Q: What does r²SCAN give for intermetallic Sr2Au3Ga6 in P-62m?
A: The interband ε2 (3 eV) is 12 and the interband ε2 (5 eV) is 5.1.

Q: What does rMS-RPBEl give for ordered Ba0.5Sr0.5In in P4/mmm?
A: The density of states within about 0.2 eV of the Fermi level is 0.551 states/eV per atom and the mean Fermi velocity is 6.070 10⁵ m/s.

Q: What does rMS-RPBEl give for intermetallic Y3Co2In4 in P-6?
A: The density of states within about 0.2 eV of the Fermi level is 0.776 states/eV per atom.

Q: What does r²SCAN give for YbIn2P2 in R-3m?
A: The absorption of a small sphere in water (400 to 700 nm) is 4.2 μm²/μm³ and the absorption of a small sphere in water (700 to 1350 nm) is 4.3 μm²/μm³.

Q: What does HSE06 give for SbAsTe3 in P21/m?
A: The calculated smallest direct gap is 0.840 eV.

Q: What does HSE06 give for KCrSn2Br8 (potassium chromium tin bromide) in P-1?
A: The sizes of the largest moments within atomic spheres (Cr) is 2.91 μB.

Q: What does r2SCAN+U shifted to the HSE06 gap give for Ba3Mn2RuO9 in R3m?
A: The refractive index at long wavelengths is 2.34, the electronic permittivity is 5.50, the refractive index at 589 nm is 2.56, the birefringence at long wavelengths is 0.205, the birefringence at 589 nm is 0.370 and the onset of direct absorption at 1 per μm is 2.18 eV.

Task: estimate the r2SCAN+U result for Li3Fe2HP4O14 in P-1.
Answer: mean Bader charge (Li) 0.91 e, mean Bader charge (Fe) 1.53 e, mean Bader charge (H) 0.67 e, mean Bader charge (P) 3.86 e and mean Bader charge (O) -1.57 e